First-principles data

MgNiSiO4 [Pnma] by r2SCAN+U and HSE06 => max. polar LO freq. 1061 1/cm
BeSnSb2 [I-42d], (001) slab, top layer a half layer of Sb, then BeSn, from the bulk band edges by HSE06 => surface electron affinity 4.4 eV
Sr2Pd4ZnSn3 [P-4m2] by r²SCAN => EFG tensor eigenvalue Vzz for Sr -0.75 ×10²¹ V/m², quadrupole asymmetry parameter for strontium 0.32, magnitude of the Sr quadrupole coupling constant 5.54 MHz, highest-frequency Sr NQR line 0.915 MHz, EFG tensor eigenvalue Vzz for Zn 3.76 ×10²¹ V/m², quadrupole asymmetry parameter for zinc 0.00
CsCuPS4 [I4/mcm] by r2SCAN+rVV10 => magnitude of the Cu quadrupole coupling constant 13.9 MHz, highest-frequency Cu NQR line 7.04 MHz, EFG tensor eigenvalue Vzz for P -0.55 ×10²¹ V/m², quadrupole asymmetry parameter for phosphorus 0.00, EFG tensor eigenvalue Vzz for S 16.5 ×10²¹ V/m², quadrupole asymmetry parameter for sulfur 0.60
BaTaCu2As3 [C2] by r²SCAN => atomic volume 24 Å3/atom
BaGeO3 (001)/Ar (100) junction by r2SCAN+rVV10 with HSE06 band edges => valence band offset of BaGeO3 with respect to Ar 4.40 eV, conduction band offset of BaGeO3 with respect to Ar -0.50 eV
Ta5WCN5 [Pm], V_Ta[0] (site 5 of 5), 24-atom simulation cell by HISS => density of states N(E) averaged over approximately EF ± 0.4 eV 0.189 states/eV per atom
MgV2O4 [P1] by r2SCAN+U shifted to the HSE06 gap => n∞ 2.07, ε∞ 4.29, real part of the complex refractive index at 589 nm 2.17, Δn (long-wavelength limit) 0.069, birefringence at 589 nm 0.098, energy at which direct absorption first reaches 1 per micrometre 2.75 eV
Ca2ZnIn2 [Amm2] by r²SCAN => modulus of rigidity (G) 23.3 GPa, Young modulus 58.5 GPa, Poisson coefficient 0.26, density 4.83 g/cm3, K 38.1 GPa, universal anisotropy index A^U 1.0
4H-ZnS, -1% uniaxial deformation along [11-20] by GGA-PBEsol => strain energy per atom 0.576 meV atom⁻¹, applied uniaxial stress (σ > 0 for tension) -0.962 GPa
NbNiAuAl [P4mm] by r²SCAN => ħω_p (intraband, unscreened) 6.25 eV, minimum unscreened ħω_p over polarizations 4.49 eV, first (lowest) plasmon energy 15.92 eV, solar energy absorption of an opaque layer 39 %, luminous transmittance of a 10 nm thick film 28 %, hyperbolic bandwidth 0.00 eV
CoGe2 [I4/mcm] by PBEsol+DMFT => largest persistent d-electron local moment in the paramagnet 0.112 Bohr magnetons, max. instantaneous d moment 1.374 Bohr magnetons, quasiparticle mass enhancement 1.238
mawbyite (PbFe2(AsO4)2(OH)2), at a temperature of 300 K by r2SCAN+U => intragrain lattice thermal conductivity along a for a grain size of 100 nm 1.7 W/mK, lattice thermal conductivity along the b axis within a single 100 nm grain 1.9 W/mK, κL along c in a single 100 nm grain 1.4 W/mK
I4/mcm Mo2B(101) on P-31m Ta2N(10-10) by r2SCAN+rVV10 => work of separation 4.53 J/m2, shortest interatomic distance across the interface 2.07 Å, contact potential difference V_CPD -0.11 eV
Cs2NaBi [Cmcm] by r2SCAN with spin–orbit coupling => VB spin splitting 0.00 meV, valence-band linear Rashba/Dresselhaus spin-splitting coefficient 0.00 eV Å, energy separation of the spin-split conduction bands 0.00 meV, conduction-band spin-splitting coefficient α 0.00 eV Å
Cu2HgSiS4 [Pmn21], negative charge carriers (e⁻) by HSE06 with spin–orbit coupling => absolute Seebeck coefficient S(T = 900 K) at doping level N = 1e+18 cm⁻³ -467 μV/K, absolute Seebeck coefficient S(T = 900 K) at doping level N = 1e+19 cm⁻³ -274 μV/K, absolute Seebeck coefficient S(T = 900 K) at doping level N = 1e+20 cm⁻³ -120 μV/K
Ta2Fe3Sn [P63/mmc], 119Sn Mössbauer resonance by r²SCAN => chemical isomer shift of tin relative to SnO2 or CaSnO3 1.33 mm/s, Mössbauer quadrupole splitting of tin 0.34 mm/s, EFG tensor eigenvalue Vzz for Sn -4.05 ×10²¹ V/m², quadrupole asymmetry parameter for tin 0.00
KCeSiS4 [P21/m], (011) surface, ending in KS over S by r2SCAN+rVV10 => mean in-plane tensile surface stress 0.2 N/m
Rb2TlTeSe [P21/m] by r2SCAN+rVV10 => orbital-resolved DOS at EF for Tl 6s (eV⁻¹ per Tl atom) 0.15, orbital-resolved DOS at EF for Tl 6p (eV⁻¹ per Tl atom) 0.062, orbital-resolved DOS at EF for Te 5s (eV⁻¹ per Te atom) 0.014, orbital-resolved DOS at EF for Te 5p (eV⁻¹ per Te atom) 0.25, orbital-resolved DOS at EF for Se 4p (eV⁻¹ per Se atom) 0.10
SrMgF4 [I41/a] by r2SCAN shifted to the HSE06 gap => energy at which direct absorption first reaches 1 per micrometre 9.09 eV, calculated blueshift of the absorption onset from the bandgap 0.03 eV, energy at which direct absorption first reaches 10 per micrometre 9.65 eV, direct optical absorption coefficient α at λ = 589 nm 0.00 per μm, ideal solar conversion efficiency of a 0.5 micron thick PV cell without phonon-assisted absorption 0.0 %
Ca2FeRuB2 [P-4m2] by r2SCAN+rVV10 => ρλ along the worst axis 187 ×10⁻¹⁶ Ω m², degree of spin polarization of the current -46 %
CsICl2 [R-3m] by r2SCAN+rVV10 => calculated minimum vertical band gap in the presence of SOC 2.57 eV
Pb4Pt2Sb2O13 [Imm2] by r²SCAN => energy above hull (E_hull) 0.0 meV atom⁻¹, cohesive energy per atom 4.32 eV per atom, density 9.64 g/cm3, SOC-corrected formation energy -1.195 eV per atom
EuPdSi [P213] by r²SCAN => elastic constant C11 98.4 GPa, elastic constant C12 72.0 GPa, elastic constant C44 31.3 GPa
LaOBr [P4/nmm] by TASK => conduction-band effective mass 0.94 m0
LaNi4In [Cmmm] by r²SCAN => Re εr at 633 nm wavelength -9.0, absorptive part ε2 of the complex permittivity for 633 nm light 21
C13H11Cl2NO4 [P-1] by r2SCAN+rVV10 => hole eff. mass (8° from bc-plane normal) 8.5 m0, mh* (7° from b) 22 m0
Sc2CBi [P63/mmc] by r²SCAN => net magnetic moment μ 0.0 μ_B/atom
CaCu5 [P6/mmm], (10-10) slab, slab: large by r²SCAN => ΔE_H* (r2SCAN) -0.71 eV, ΔE_S* (r2SCAN) -2.85 eV, r2SCAN adsorption energy of H relative to that of S 2.14 eV
Sc4PtCu2Al [R-3m] by r²SCAN => per-atom electron population of the occupied Sc(3d) states 1.9, band center ε_3d − EF of occupied Sc states -2.12 eV, per-atom electron population of the occupied Pt(5d) states 9.0, band center ε_5d − EF of occupied Pt states -4.03 eV, per-atom electron population of the occupied Cu(3d) states 9.7, band center ε_3d − EF of occupied Cu states -3.22 eV
YCu6O8Br [Fm-3m] by r²SCAN => vibrational Helmholtz free energy at 50 K 61 meV atom⁻¹, vibrational Helmholtz free energy at 100 K 59 meV atom⁻¹, vibrational Helmholtz free energy at 200 K 48 meV atom⁻¹, vibrational Helmholtz free energy at 298 K 30 meV atom⁻¹, vibrational Helmholtz free energy at 600 K -62 meV atom⁻¹, vibrational Helmholtz free energy at 1000 K -240 meV atom⁻¹
Cs2RuBr5Cl [I4mm] by r2SCAN+rVV10 => hole effective mass mh* in the (001) plane 2.0 m0